Simulation summary

Formula	Symmetry	System	Functional	Remark	Result
osmium monoboride (OsB)	Immm, #71	-	vdW-DF-C09	-	average DOS within approximately ±0.2 eV of the Fermi level 0.227 states/eV per atom; mean Fermi velocity ⟨vF⟩ 7.836 10⁵ m/s
LaRhSi2	Cmcm, #63	-	DFT-r2SCAN	-	superconducting gap Δ 0.66 meV; relative spread of the superconducting gap 31 %; London magnetic penetration depth 56 nm; coherence length 110 nm; Sommerfeld constant γ including the electron-phonon factor (1 + λ) 7.4 mJ/(K² mol of formula units); Fermi-level density of states g(EF) summed over spin 0.46 per eV per atom
magnesium silicon phosphide (MgSiP2)	Pna2_1, #33	Al substitutional on Si (Al_Si), in the growth that favours it most	r2SCAN with HSE06 band edges	further charges may be stable	defect formation energy of the +2 charge state for EF at the valence band edge 1.91 eV; defect formation energy of the +1 charge state for EF at the valence band edge 1.48 eV; defect formation energy of the -1 charge state for EF at the valence band edge 1.70 eV
Ba2MnTeO6	P4/mmm, #123	P4/mmm order with 67% unlike pairs	HISS	doubtful: it includes the strain energy of another functional's geometry	ΔE relative to the Fm-3m configuration 146.4 meV atom⁻¹